Calculations on rhombohedral Gd6IrO12 [R-3] with DFT-r2SCAN yield a second-order elastic constant C11 of 236 GPa, a second-order elastic constant C12 of 117 GPa, a second-order elastic constant C13 of 96.7 GPa, a second-order elastic constant C33 of 239 GPa, a second-order elastic constant C44 of 71.0 GPa and a second-order elastic constant C14 of -2.1 GPa.
With r2SCAN with HSE06 band edges, we obtain for V_Ba in triclinic BaSi7P10 [P1] (in the growth regime where the defect forms most readily) a ΔE_f(q = +4) with the Fermi energy at the VBM of 1.69 eV, a ΔE_f(q = +2) with the Fermi energy at the VBM of 1.06 eV, a ΔE_f(q = 0) with the Fermi energy at the VBM of 2.45 eV, a ΔE_f(q = -1) with the Fermi energy at the VBM of 2.80 eV and a ΔE_f(q = -2) with the Fermi energy at the VBM of 3.51 eV.
With r2SCAN+rVV10, we obtain for defect chalcopyrite cadmium gallium telluride a second-order elastic constant C11 of 48.6 GPa, a second-order elastic constant C12 of 20.8 GPa, a second-order elastic constant C13 of 28.1 GPa, a second-order elastic constant C33 of 49.1 GPa, a second-order elastic constant C44 of 27.1 GPa and a second-order elastic constant C66 of 22.7 GPa.
With r2SCAN+rVV10 with HSE06 band edges, we obtain for N on Te's site in wurtzite MgTe [P63mc] a (−1/0) acceptor level above the valence band of 0.63 eV and a (−1/0) acceptor level below the conduction band of 2.75 eV.
With DFT-r2SCAN, we obtain for tetragonal BaAuSn2Ge [I4mm] a real permittivity ε′ at 633 nm of 2.0 and an imaginary part of the dielectric constant at a wavelength of 633 nm of 25.
With DFT-r2SCAN, we obtain for orthorhombic EuYNi2Ge4 [Amm2] a ΔE_f of -0.70 eV per atom.
Calculations on the (10-11) surface of Dy [P63/mmc] with r2SCAN+rVV10 yield a surface energy per unit area of 1.29 J/m².
With DFT (LDA), we obtain for trigonal BaCaAu2Ag2 [P-3m1] (P = 4 GPa) a N(E) within ~0.2 eV of E_F of 0.312 states/eV per atom.
Calculations on Be2Sn2As3P [C2] with DFT-r2SCAN yield a main component V_zz of the EFG tensor at P of -7.97 ×10²¹ V/m² and an electric field gradient asymmetry η at the phosphorus nucleus of 0.53.
Calculations on orthorhombic GdRhZn [Pnma] with DFT-r2SCAN yield a ΔE_f of -0.71 eV per atom.
With DFT-r2SCAN, we obtain for rhombohedral YMg2Au4In [R-3m] a λ at the reflectance dip of 580 nm and a reflectivity at the dip wavelength of 62 %.
With DFT-r2SCAN, we obtain for hexagonal Zr3RuRh2Ga3 [P-62m] (remark: metallic, and in good metals electrons carry most of the heat) a Pugh's ratio B/G of 2.65, a longitudinal elastic wave velocity (v_l) of 5.34 km s⁻¹, a S-wave velocity V_S of 2.68 km s⁻¹, a Debye velocity of 3.00 km s⁻¹, a Debye temperature of 349 K and a κ_L,min of 0.91 W/mK.
Calculations on orthorhombic CsCuZrTeS2 [Cmcm] with r2SCAN+rVV10 yield a mean Bader basin volume V_Bader of Cs of 37.3 Å³, a mean Bader basin volume V_Bader of Cu of 13.7 Å³, a mean Bader basin volume V_Bader of Zr of 13.4 Å³, a mean Bader basin volume V_Bader of Te of 37.4 Å³ and a mean Bader basin volume V_Bader of S of 30.2 Å³.
With DD-RSH-CAM, we obtain for Li on Cd's site in CdZn3Te4 [P-43m] a (−1/0) acceptor level above the valence band of 0.08 eV and a (−1/0) acceptor level below the conduction band of 2.42 eV.
Calculations on Ba3P6O6N8 [P-3] (at 600 K) with DFT-r2SCAN yield a median phonon MFP for thermal transport of 6.1 nm, a median heat-carrier speed of 2.6 km s⁻¹ and a median lifetime of heat-carrying phonons of 3.7 ps.
Calculations on rhombohedral LaTi4Se8 [R-3m] with DFT-r2SCAN yield an average La Bader charge of 1.87 e, an average Ti Bader charge of 1.65 e and an average Se Bader charge of -1.06 e.